Simulation summary

rhombohedral As2 K5 Li1 (space group R-3m)
functional: r²SCAN
calculated band gap: 0.97 eV

cubic sodium thioantimonate (space group I-43m)
functional: r²SCAN
remark: elastically unstable
elastic constant (C11): 45.3 GPa
elastic constant (C12): 14.4 GPa
elastic constant (C44): -0.8 GPa